With r²SCAN, we obtain for Sc2Hf in C2/m a G of 46.3 GPa, a modulus of elasticity of 114 GPa, a negative ratio of transverse to axial strain of 0.23, a density ρ of 6.25 g/cc, a modulus of hydrostatic compression of 70.9 GPa and a universal anisotropy of 0.02.
Calculations on tetragonal CoHg$_{11}$Mg$_4$S$_{16}$ in I$\bar{4}$2m with r2SCAN+rVV10 yield a largest site-resolved magnetic moment of 2.36 μ_B, a saturation magnetization of 0.00 T and an energy of the lowest non-ferromagnetic order relative to the ferromagnetic state of -2 meV per magnetic atom.
With r²SCAN, we obtain for monoclinic Mn$_2$Te$_3$ in P2$_1$/m a calculated band gap including spin-orbit coupling of 0.00 eV.
Calculations on Pd4In3Ga in P4/mmm with r²SCAN yield a perceptual lightness L* of 75, a CIE a* of 2, a CIE 1976 b* coordinate of 5 and a chroma (C*$_{ab}$) of 5.
Calculations on hexagonal Ni$_5$Pu in P6/mmm with r²SCAN yield a magnetic moment on the plutonium atom of 4.63 μ_B.
With r2SCAN+rVV10, we obtain for a film of ZnSe(110) (F$\bar{4}$3m) on CdCN$_2$(11$\bar{2}$0) (R$\bar{3}$m) a work of separation (WoS) of 0.847 J m⁻², a shortest distance across the interface of 2.03 Å and an interface dipole potential of 1.14 eV.
With r2SCAN+U, we obtain for MnP2O7 in P-1 a magnetic moment on the manganese atom of 2.56 μ_B.
Calculations on cubic Co$_3$Fe$_5$ in Im$\bar{3}$m with r²SCAN (remark: without LO-TO splitting) yield a maximum zone-center phonon frequency (no LO-TO splitting) of 325 cm^-1.
Calculations on tetragonal GaNi$_{14}$Mo in P4/mmm with r²SCAN yield a ⟨q$_{Bader}$⟩(Mo) of 0.74 e, a ⟨q$_{Bader}$⟩(Ni) of -0.09 e and a ⟨q$_{Bader}$⟩(Ga) of 0.50 e.
Calculations on rhombohedral MoCu$_6$O$_8$ in R$\bar{3}$ with r2SCAN+U (remark: without scattering by spins) yield a κ$_L$ along a at 300 K (BTE, r2SCAN+U) of 31.49 W m-1 K-1, a κ$_{lat}$,b (300 K, BTE, r²SCAN+U) of 31.49 W m-1 K-1, a r²SCAN+U Boltzmann transport lattice thermal conductivity κ$_{lat}$ along [001] at 300 K of 44.77 W m-1 K-1, a lattice thermal conductivity along the most conductive direction at 300 K (BTE, r2SCAN+U) of 44.77 W m-1 K-1 and a κ$_l$,avg (300 K, isotopically pure, BTE, r²SCAN+U) of 36.54 W m-1 K-1.
With r²SCAN, we obtain for Ag2MgTiS4 in I-4 (at 300 K) a phonon frequency below which 50% of the heat is carried of 24 cm^-1 and a phonon frequency below which 90% of the heat is carried of 117 cm^-1.
Calculations on amorphous Ti$_{0.68}$Bi$_{0.32}$O$_x$ with r2SCAN+rVV10 (remark: a learned potential made the glass) yield a minimum thermal conductivity at 300 K (Cahill-Pohl model) of 0.85 W m-1 K-1, a high-temperature minimum thermal conductivity (Cahill model) of 0.93 W m-1 K-1, a P-wave velocity V$_P$ of 4.41 km/s and a shear wave speed of 2.41 km/s.
Calculations on monoclinic AlGeO$_3$ in C2/m (carriers: electrons) with PBEsol, with the gap widened to HSE06's yield an electronic part of the relative permittivity after widening the bandgap to that of HSE06 of 3.4 and a static dielectric constant ε$_0$ with a scissor correction to the HSE06 gap of 12.1.
Calculations on orthorhombic CrPS$_3$ in Pnma with r2SCAN+rVV10 shifted to the HSE06 gap yield a real part of the refractive index for E ∥ a at 589 nm of 3.25, a refractive index at 589 nm for light polarized along b of 3.49 and an index of refraction along c at a wavelength of 589 nm of 3.15.
Calculations on rhombohedral Ba$_3$InB$_3$O$_9$ in R$\bar{3}$ with r²SCAN yield a Ba 5p PDOS per atom integrated over occupied states of 5.9, an occupied Ba 5p band centre relative to the VBM of -10.48 eV, an In 5s PDOS per atom integrated over occupied states of 0.5, an occupied In 5s band centre relative to the VBM of -5.62 eV, an In 5p PDOS per atom integrated over occupied states of 0.8 and an occupied In 5p band centre relative to the VBM of -4.14 eV.
Calculations on 1T-TiSe$_2$ (uniaxial strain ε = -1.2% along [1$\bar{1}$00]) with r2SCAN+D3(BJ) yield an avg. transverse strain ε$_T$ of 0.278 %.
With r²SCAN, we obtain for monoclinic TiGa$_4$O$_8$ in C2/m (at 300 kelvin) a κ$_L$ along a of 5.0 W m-1 K-1, a κ$_L$,b of 17 W m-1 K-1 and a lattice thermal conductivity along the c axis of 6.5 W m-1 K-1.
Calculations on orthorhombic BeK$_2$Po$_2$ in Ibam with r2SCAN shifted to the HSE06 gap+SOC yield a real part of the refractive index for E ∥ a at 589 nm of 2.63, a refractive index at 589 nm for light polarized along b of 2.69 and an index of refraction along c at a wavelength of 589 nm of 2.83.
With r2SCAN+rVV10, we obtain for amorphous hafnium aluminum oxynitride (Hf$_{0.6}$Al$_{0.4}$O$_{0.881}$N$_{0.612}$) (remark: a learned potential made the glass) a density ρ of 7.72 g/cc.
With r2SCAN+rVV10, we obtain for a film of Ba$_5$Ta$_4$O$_{15}$(0001) (P$\bar{3}$m1) on Ba$_2$CaWO$_6$(101) (I4/m) a work of separation (WoS) of 1.83 J m⁻², a shortest distance across the interface of 2.33 Å and an interface dipole potential of 0.69 eV.
With MACE-MPA-0 (machine-learned potential), we obtain for monoclinic InTlRb$_2$Br$_4$ in P2/m (remark: without LO-TO splitting) a maximum zone-center phonon frequency (no LO-TO splitting) of 86 cm^-1.
With r2SCAN+SOC, we obtain for orthorhombic ZrHf$_2$N$_4$ in Cmcm (remark: The undoped crystal's own electrons and holes change the coefficient by 10 μV/K or more up to 10¹⁸ per cm³ at 300 K, up to 10¹⁹ at 600 K and up to 10²⁰ at 900 K, and the second set's often at heavier doping and lower temperature too. Those values, of which some even have their sign reversed, hang on the gap, and on giving electrons and holes the same relaxation time. r2SCAN usually makes a gap too narrow. HSE06 gives these bands a gap of 0.72 eV) an intrinsic S at T = 300 K (DOS scattering model) of -370 uV/K, an intrinsic S at T = 600 K (DOS scattering model) of -207 uV/K and an intrinsic S at T = 900 K (DOS scattering model) of -157 uV/K.
With r2SCAN+rVV10, we obtain for I4/mmm Na2HgO2(001) on I4/mcm Ba3SiO5(001) a work of separation (WoS) of 0.45 J m⁻², a shortest distance across the interface of 2.27 Å and an interface dipole potential of -0.23 eV.
Calculations on Co2RhAl8 in Immm with r²SCAN yield an unscreened Drude plasma energy of 3.94 eV, a minimum principal-axis bare plasma energy ħω_p,min of 3.36 eV, a position of the lowest plasmon resonance of 18.05 eV, a solar absorptivity of the opaque material of 46 %, a T$_{vis}$ of a 10 nm film of 23 % and a width of the hyperbolic frequency range of 0.00 eV.